Simulation summary

AlInBeSe2S2 (space group C2, No. 5) | HSE06 hybrid DFT | mh* (harmonic average over directions) 0.588 m0 | formation energy referenced to the I-4 phases of BeInAlSe4 and BeInAlS4 4.757 meV/atom
Bi2Sn2Ca (space group R-3m, No. 166) | r2SCAN+rVV10 | real dielectric function ε1(633 nm) 18 | imaginary permittivity ε″ at 633 nm 38